First-principles data

## W6Co6C (space group Fd-3m)
DFT-r2SCAN results
unit cell volume: 1291 Å³
number of atoms in the cell: 104

## cubic sodium hexafluoroantimonate(V) (space group Fm-3m)
DFT (LDA) results
volume of the unit cell (Z = 4): 539.9 Å³

## strontiofluorite (strontium fluoride)
DFT-PBE results
volume of the unit cell (12 atoms): 200.8 Å³
volume per atom: 16.74 Å³

## trigonal ordered In0.5Al0.5Sb0.5As0.5 (space group P3m1)
PET-MAD-S 1.6 (machine-learned potential) results
cell volume V (4 atoms): 115.7 Å³

## triclinic CuS2O7 (space group P-1)
CHGNet 0.3.0 (machine-learned potential) results
unit cell volume: 287.0 Å³
number of formula units Z: 2

## monoclinic Nb2Pt2InAl (space group Pm)
DFT-r2SCAN results
conventional cell volume: 463.2 Å³
number of formula units Z: 4
volume per atom: 19.30 Å³

## rhombohedral lanthanum chromium oxide
DFT-PBEsol results
volume of the conventional unit cell (hexagonal axes): 341.0 Å³
number of formula units Z: 6

## orthorhombic Pt5Au (space group Cmmm)
LAK results
unit cell volume: 198.3 Å³
number of atoms in the cell: 12

## orthorhombic PdTeSe (space group Pmn21)
MS0 results
unit cell volume (Z = 2): 136.0 Å³

## rock-salt terbium mononitride
BEEF-vdW results
cell volume: 121.8 Å³
number of formula units Z: 4

## LaOBr (space group P4/nmm)
rVV10 results
unit cell volume (6 atoms): 131.4 Å³

## monoclinic La2FeRhTe6 (space group P21/m)
r²SCAN+rVV10 results
volume of the conventional unit cell (Z = 2): 543.8 Å³